First-principles data

formula  symmetry  functional  remark  bulk over shear modulus  longitudinal sound speed [km/s]  transverse sound speed [km/s]  mean sound speed [km/s]  Debye temperature [K]  minimum lattice thermal conductivity [W/(m K)]
ZrAu5  P-62m  DFT-r2SCAN  metallic, and in good metals electrons carry most of the heat  4.36  3.46  1.45  1.64  186  0.51
Ca5PdPt2  #140  DFT-r2SCAN  metallic, and in good metals electrons carry most of the heat  2.42  3.58  1.85  2.07  209  0.46
LiO7P2Sc  #4  DFT-r2SCAN  -  1.37  6.51  3.96  4.37  560  1.5
Ni9Sc2Sr  #166  DFT-r2SCAN  metallic, and in good metals electrons carry most of the heat  2.36  5.60  2.91  3.26  406  1.1
Bi2Sn3S6  C2/m  r2SCAN+rVV10  -  1.76  3.40  1.93  2.15  218  0.47
ordered Ba1.5Ca0.5Si  #72  DFT-r2SCAN  -  1.65  3.25  1.88  2.09  186  0.35
Rh4Sc3Si4  #71  DFT-r2SCAN  metallic, and in good metals electrons carry most of the heat  2.15  6.58  3.52  3.93  469  1.2
CN3S3Y8  #166  DFT-r2SCAN  metallic, and in good metals electrons carry most of the heat  1.49  6.47  3.85  4.26  477  1.1
AgIn2Na3  #227  DFT-r2SCAN  metallic, and in good metals electrons carry most of the heat  1.88  3.15  1.75  1.95  195  0.42
Ga2RhSn  #63  DFT-r2SCAN  metallic, and in good metals electrons carry most of the heat  2.74  4.43  2.19  2.46  282  0.73
Sb2(PO4)3  R-3  DFT-r2SCAN  -  1.39  5.37  3.26  3.60  450  1.2
AgMg4PdPt2  #166  DFT-r2SCAN  metallic, and in good metals electrons carry most of the heat  3.49  4.06  1.85  2.08  246  0.68
ScY5  #8  DFT-r2SCAN  metallic, and in good metals electrons carry most of the heat  1.49  4.38  2.61  2.89  270  0.53
V6MoMn  P4/mmm  DFT-r2SCAN  metallic, and in good metals electrons carry most of the heat  4.13  5.22  2.23  2.53  317  0.96
Cs2O7Pa2Sr  #139  DFT-r2SCAN  -  1.98  4.12  2.26  2.52  280  0.67
Y6SbP2S3  C2/m  DFT-r2SCAN  metallic, and in good metals electrons carry most of the heat  1.52  5.74  3.40  3.76  393  0.86
PS4Tl3  #62  r2SCAN+rVV10  -  4.07  2.26  0.97  1.10  110  0.26
P7Ta12  #174  DFT-r2SCAN  metallic, and in good metals electrons carry most of the heat  2.01  5.36  2.93  3.27  390  1.0
NaHF2  R-3m  DFT-r2SCAN  -  3.74  4.83  2.14  2.42  318  0.99
CrMnTaTi  #216  DFT-r2SCAN  metallic, and in good metals electrons carry most of the heat  2.20  5.36  2.85  3.19  392  1.0
Cs2Pt3S4  Fmmm  r2SCAN+rVV10  -  2.45  2.68  1.38  1.54  154  0.34
Ba2LaInTe4  P2/m  r2SCAN+rVV10  -  1.85  3.26  1.83  2.04  178  0.33
Au6InZr2  #12  DFT-r2SCAN  metallic, and in good metals electrons carry most of the heat  4.02  3.63  1.57  1.77  199  0.53
Ge6Mg7Pr4  #12  DFT-r2SCAN  metallic, and in good metals electrons carry most of the heat  1.37  5.05  3.07  3.39  354  0.77